Simulation summary

According to PBE, Li2Au3H6 (C2/m) has a unit-cell volume (22 atoms) of 275.5 Å³.
At the r²SCAN level, BiMoO4 (P-1) shows a unit cell volume (12 atoms) of 160.4 Å³.
At the LDA level, 1T-nickel ditelluride shows a cell volume V of 63.15 Å³ and a number of atoms in the cell of 3.
At the SCC-DFTB (tight binding) level, Ag (metallic silver) (Fm-3m) shows a unit cell volume of 77.04 Å³, a number of atoms in the cell of 4 and a volume per atom of 19.26 Å³.
According to HSE06, Ni7Ga3 (C2/m) has a unit cell volume of 225.8 Å³ and a number of formula units Z of 2.
According to r²SCAN, K4H3F (Pm-3m) has a cell volume V of 169.7 Å³ and a number of atoms in the cell of 8.
According to PET-OMat-S (machine-learned potential), Ga5AlP6 (Cm) has a unit cell volume of 501.6 Å³, a number of formula units Z of 2 and a volume per atom of 20.90 Å³.
At the r²SCAN level, TiMoC (P3m1) shows a cell volume V of 37.64 Å³, a number of atoms in the cell of 3 and a volume per atom of 12.55 Å³.